compound  symmetry  functional  result
HgMoTe2  P6_3/mmc  r2SCAN+rVV10  unit cell volume 215.4 Å³; number of formula units Z 2
Nb3O20V5  P1  r2SCAN+U  conventional cell volume (28 atoms) 393.7 Å³
Mg2Pb  Fm-3m  DFT (PBE)  cell volume 330.7 Å³; number of formula units Z 4
Ca4CdTl3  I4/mmm  r2SCAN meta-GGA  unit cell volume 453.9 Å³; number of formula units Z 2
B2KO6Ta  R-3  HSE06 hybrid DFT  volume of the unit cell (hexagonal axes) 384.9 Å³; number of formula units Z 3
BiGeS4  P-1  r2SCAN+rVV10  cell volume V 317.0 Å³; number of formula units Z 2
AlCuLa  P4/nmm  r2SCAN+SOC  cell volume 127.6 Å³; number of atoms in the cell 6
InOTa  C2/m  r2SCAN meta-GGA  conventional cell volume (Z = 8) 408.0 Å³
Ag2AlF6Na  Fm-3m  vdW-DF-C09  unit cell volume (Z = 4) 492.1 Å³
CHfSbTa  P-6m2  optB86b-vdW  unit cell volume (8 atoms) 131.8 Å³
F2N2O4Xe  P-1  r2SCAN+D3(BJ)  volume of the conventional unit cell (9 atoms) 141.9 Å³
Co3Ho2Si5  Ibam  DFT (PBE)  conventional cell volume 589.6 Å³; number of formula units Z 4